DFT results

At the PBE level, rock-salt SnAs in #225 shows a cell volume of 195.3 Å³, a number of formula units Z of 4 and a volume per atom of 24.41 Å³. At the PBEsol level, orthorhombic SnMgSr in #62 shows a cell volume (12 atoms) of 344.5 Å³. At the r2SCAN+U level, Cs23Ba3GdNi4F48 in P1 shows a cell volume (79 atoms) of 1783 Å³ and a volume per atom of 22.57 Å³. According to r2SCAN+rVV10, orthorhombic GeS$_{3}$ in #62 has a cell volume of 867.8 Å³ and a number of atoms in the cell of 32. At the LDA level, tetragonal Cu$_{2}$CaSi$_{2}$ in #139 shows a cell volume (10 atoms) of 153.4 Å³. At the LDA level, rhombohedral V$_{3}$CN$_{2}$ in #155 shows a cell volume (hexagonal axes, 18 atoms) of 151.0 Å³. At the r2SCAN level, tetragonal CdGd$_{2}$Ge$_{2}$ in #127 shows a cell volume of 229.1 Å³ and a number of formula units Z of 2. According to r2SCAN+D3(BJ), trigonal AlCuTe$_{2}$ in #156 has a cell volume of 108.3 Å³ and a number of formula units Z of 1. According to PBE, hexagonal K3Bi in P63/mmc has a cell volume (Z = 2) of 373.3 Å³. At the vdW-DF2 level, rhombohedral Mo$_{2}$Ta$_{5}$ in #166 shows a cell volume (hexagonal axes, 21 atoms) of 388.4 Å³. According to PBEsol, orthorhombic SnSi in #44 has a cell volume of 236.1 Å³ and a number of formula units Z of 4. At the r2SCAN+rVV10 level, triclinic Hg$_{4}$SiO$_{4}$ in #2 shows a cell volume of 310.0 Å³ and a number of formula units Z of 2. According to PET-OMat-S (machine-learned potential), rhombohedral Co$_{4}$P$_{4}$Se$_{3}$S in #146 has a cell volume (hexagonal axes, 36 atoms) of 513.1 Å³ and a volume per atom of 14.25 Å³. At the HSE06 level, rutile-type MnF$_{2}$ shows a cell volume of 79.50 Å³ and a number of atoms in the cell of 6. According to SevenNet-0 (machine-learned potential), tetragonal CdLaAsO in #129 has a cell volume (8 atoms) of 170.2 Å³. At the r2SCAN level, triclinic Zr$_{3}$Se$_{4}$ in #2 shows a cell volume (7 atoms) of 159.8 Å³ and a volume per atom of 22.83 Å³. According to TPSS, tetragonal RuMo$_{2}$W$_{3}$ in #123 has a cell volume (6 atoms) of 92.41 Å³. At the optB88-vdW level, cubic perovskite TiCaO$_{3}$ shows a cell volume of 58.11 Å³ and a number of formula units Z of 1. According to HSE06, tetragonal Sn$_{2}$CaSr$_{5}$O$_{2}$ in #139 has a cell volume of 529.1 Å³ and a number of atoms in the cell of 20. According to PET-MAD-S 1.6 (machine-learned potential), rhombohedral ZnAgAu$_{2}$ in #166 has a cell volume (hexagonal axes, Z = 3) of 202.4 Å³. At the r2SCAN level, orthorhombic AlTi in #62 shows a cell volume of 128.4 Å³ and a number of atoms in the cell of 8. According to HSE06, tetragonal NbRb$_{2}$SeCl$_{5}$ in #107 has a cell volume of 550.7 Å³ and a number of atoms in the cell of 18. According to PET-OMat-S (machine-learned potential), NaTl-type CdLi in #227 has a cell volume of 307.5 Å³ and a number of formula units Z of 8. According to r2SCAN, trigonal As$_{2}$GaAlN$_{4}$ in #156 has a cell volume of 117.4 Å³, a number of formula units Z of 1 and a volume per atom of 14.68 Å³.